According to DFT-LDA, Ba2Ge2Se3Te3 (Cm, #8) has a conventional cell volume of 579.4 Å³, a number of atoms in the cell of 20 and a volume per atom of 28.97 Å³.

According to MACE-MPA-0 (machine-learned potential), W3Ti intermetallic (R-3m, #166) has a conventional cell volume (hexagonal axes, Z = 3) of 192.2 Å³.

According to r2SCAN meta-GGA, CaSc2GaZrN5 (P3m1, #156) has a conventional cell volume of 122.5 Å³, a number of formula units Z of 1 and a volume per atom of 12.25 Å³.

At the HSE06 hybrid DFT level, tetragonal GeO2 shows a conventional cell volume of 55.62 Å³, a number of atoms in the cell of 6 and a volume per atom of 9.270 Å³.